Calculated properties

Q: What does r2SCAN+rVV10 give for the sodium strontium lanthanum selenide NaSr2LaSe4 (P2/m, no. 10)?
A: The E_above_hull is 25 meV per atom, the cohesive energy per atom is 4.68 eV per atom and the volumetric mass density is 4.65 g/cm^3.